According to r²SCAN, Sc3MgPt2 (P4/mmm) has a states at the Fermi level per eV per atom of its element (Sc 3d) of 0.66 and a states at the Fermi level per eV per atom of its element (Pt 5d) of 0.20.
At the r²SCAN level, strontium pernitride (SrN2) (C2/c) shows a states at the Fermi level per eV per atom of its element (Sr 4d) of 0.078 and a states at the Fermi level per eV per atom of its element (N 2p) of 0.18.
At the r²SCAN level, Pd4Au2Bi3 (C2/m) shows a states at the Fermi level per eV per atom of its element (Pd 4d) of 0.18, a states at the Fermi level per eV per atom of its element (Au 5d) of 0.062, a states at the Fermi level per eV per atom of its element (Bi 6s) of 0.042 and a states at the Fermi level per eV per atom of its element (Bi 6p) of 0.37.
At the r²SCAN level, Zr4W2Ga3C3 (C2/c) shows a states at the Fermi level per eV per atom of its element (Zr 4d) of 0.45, a states at the Fermi level per eV per atom of its element (W 5d) of 0.47, a states at the Fermi level per eV per atom of its element (Ga 4s) of 0.014, a states at the Fermi level per eV per atom of its element (Ga 4p) of 0.16 and a states at the Fermi level per eV per atom of its element (C 2p) of 0.058.
According to r²SCAN, SrPdAg2In (Imm2) has a states at the Fermi level per eV per atom of its element (Sr 4d) of 0.45, a states at the Fermi level per eV per atom of its element (Pd 4d) of 0.22, a states at the Fermi level per eV per atom of its element (Ag 4d) of 0.054, a states at the Fermi level per eV per atom of its element (In 5s) of 0.098 and a states at the Fermi level per eV per atom of its element (In 5p) of 0.76.
According to r²SCAN, Dy3S4 (I-43d) has a states at the Fermi level per eV per atom of its element (Dy 5d) of 1.11 and a states at the Fermi level per eV per atom of its element (S 3p) of 0.10.
At the r²SCAN level, SrPd12Si6 (R-3m) shows a states at the Fermi level per eV per atom of its element (Sr 4d) of 0.74, a states at the Fermi level per eV per atom of its element (Pd 4d) of 0.25 and a states at the Fermi level per eV per atom of its element (Si 3p) of 0.49.
At the r²SCAN level, Y6SnGe2S3 (C2/m) shows a states at the Fermi level per eV per atom of its element (Y 4d) of 0.27, a states at the Fermi level per eV per atom of its element (Sn 5s) of 0.001, a states at the Fermi level per eV per atom of its element (Sn 5p) of 0.43, a states at the Fermi level per eV per atom of its element (Ge 4s) of 0.001, a states at the Fermi level per eV per atom of its element (Ge 4p) of 0.23 and a states at the Fermi level per eV per atom of its element (S 3p) of 0.040.
At the r²SCAN level, Nb5IrPt4 (P4/mmm) shows a states at the Fermi level per eV per atom of its element (Nb 4d) of 0.79, a states at the Fermi level per eV per atom of its element (Ir 5d) of 0.31 and a states at the Fermi level per eV per atom of its element (Pt 5d) of 0.27.
At the r²SCAN level, MgMnAu4 (P4/mmm) shows a states at the Fermi level per eV per atom of its element (Mn 3d) of 0.29 and a states at the Fermi level per eV per atom of its element (Au 5d) of 0.047.
According to r²SCAN, CuTaS2 (P63/mmc) has a states at the Fermi level per eV per atom of its element (Cu 3d) of 0.004, a states at the Fermi level per eV per atom of its element (Ta 5d) of 0.091 and a states at the Fermi level per eV per atom of its element (S 3p) of 0.009.
At the r²SCAN level, BaCu3S3 (R-3) shows a states at the Fermi level per eV per atom of its element (Ba 5d) of 0.12, a states at the Fermi level per eV per atom of its element (Cu 3d) of 0.65 and a states at the Fermi level per eV per atom of its element (S 3p) of 0.65.